DFT results

compound; space group; theory; elastic stiffness constant C11 [GPa]; elastic stiffness constant C12 [GPa]; elastic stiffness constant C13 [GPa]; elastic stiffness constant C33 [GPa]; elastic stiffness constant C44 [GPa]; elastic stiffness constant C66 [GPa]
HfCuSi2; P4/nmm; r²SCAN; 249; 106; 97.2; 197; 120; 120